AlGaCO (R3m); RPBE; unit cell volume (hexagonal axes, 12 atoms) 156.9 Å³
Hf2BSe (R3m, rhombohedral); MACE-MPA-0 (machine-learned potential); unit cell volume (hexagonal axes) 203.7 Å³; number of formula units Z 3
CaAuZn2Sn (I4mm); r²SCAN+SOC; unit cell volume 213.4 Å³; number of atoms in the cell 10
CsK2PdF5 (P4/mbm, tetragonal); r²SCAN+rVV10; unit cell volume 322.4 Å³; number of atoms in the cell 18
Al2SiO5 (Imm2); r2SCAN meta-GGA; unit cell volume 437.3 Å³; number of atoms in the cell 48
Mn2RuGa (P4/mmm, tetragonal); MACE-MPA-0 (machine-learned potential) (remark: doubtful: it relaxed to a cell whose proportions differ from the given one's by over 8%); unit cell volume 54.68 Å³; number of atoms in the cell 4
LaRu4Sb12 (Im-3, cubic); r2SCAN meta-GGA; unit cell volume (34 atoms) 814.0 Å³
ZnPb3Se2Te2 (Cmmm); r2SCAN meta-GGA; unit cell volume (Z = 2) 474.4 Å³
Sc2BiTe (P63/mmc, hexagonal); r²SCAN+rVV10; unit cell volume 208.6 Å³; number of atoms in the cell 8
Tl2(SeH)I (P21/m); r²SCAN+rVV10; unit cell volume (Z = 2) 291.5 Å³
MgCdS2 (P-3m1, trigonal); GGA-PBEsol; unit cell volume 225.2 Å³; number of formula units Z 3
Y4Bi2Se9 (P-1, triclinic); MACE-MPA-0+D3(BJ) (machine-learned potential); unit cell volume 416.3 Å³; number of formula units Z 1; volume per atom 27.76 Å³
PbAgO2 (P4/mmm, tetragonal); OFR2; unit cell volume (4 atoms) 59.79 Å³; volume per atom 14.95 Å³
trimagnesium diphosphide (Pn-3m, cubic); DFT-LDA; unit cell volume 212.9 Å³; number of atoms in the cell 10
HgGaSeTe (C2, monoclinic); MACE-MPA-0 (machine-learned potential) (remark: doubtful: it relaxed to a cell whose proportions differ from the given one's by over 8%); unit cell volume 571.2 Å³; number of atoms in the cell 16; volume per atom 35.70 Å³
Y2Mn2O7 (Fd-3m); r²SCAN+U+rVV10; unit cell volume (Z = 8) 967.1 Å³
alpha-dimagnesium tricarbide; HSE06 hybrid DFT; unit cell volume (Z = 2) 125.3 Å³
NaSbSe2 (R-3m); GGA-PBEsol; unit cell volume (hexagonal axes, Z = 3) 304.0 Å³
In7Se2S7 (P3m1, trigonal); r²SCAN+rVV10; unit cell volume (16 atoms) 392.0 Å³
SiGe (P-6m2); GFN1-xTB (tight binding); unit cell volume (4 atoms) 92.71 Å³
SrMn2PtTe6 (Pm, monoclinic); r2SCAN meta-GGA; unit cell volume 2426 Å³; number of atoms in the cell 80
AuSnSb2 (Cmmm, orthorhombic); PET-MAD-S 1.6 (machine-learned potential); unit cell volume (8 atoms) 207.6 Å³
In2GaGe3 (Pm); GGA-PBEsol; unit cell volume (6 atoms) 124.4 Å³
MnCr4VS8 (P2/m, monoclinic); r2SCAN meta-GGA; unit cell volume (14 atoms) 240.5 Å³
calcium wolframate (I41/a, tetragonal); HSE06 hybrid DFT; unit cell volume 315.8 Å³; number of atoms in the cell 24; volume per atom 13.16 Å³
lead fluoride sulfate (C2/c, monoclinic); r²SCAN+rVV10; unit cell volume (36 atoms) 512.6 Å³; volume per atom 14.24 Å³
Cd2Pb2SeTe3 (R3m, rhombohedral); r2SCAN meta-GGA; unit cell volume (hexagonal axes) 937.6 Å³; number of atoms in the cell 24
rubidium tetrafluoroaluminate (P4/mmm, tetragonal); r²SCAN+SOC; unit cell volume (6 atoms) 83.88 Å³
SrAuAs (Cmcm); r²SCAN+D3(BJ)-ATM; unit cell volume 292.7 Å³; number of formula units Z 4
MnCo2Pd (P4mm); SevenNet-0 (machine-learned potential) (remark: doubtful: it relaxed to a cell whose proportions differ from the given one's by over 8%); unit cell volume (4 atoms) 47.82 Å³; volume per atom 11.95 Å³
CuCdPtO4 (Imma, orthorhombic); r2SCAN meta-GGA; unit cell volume 343.3 Å³; number of atoms in the cell 28
Ga3SiCN3 (Pm, monoclinic); GGA-PBEsol; unit cell volume 88.20 Å³; number of formula units Z 1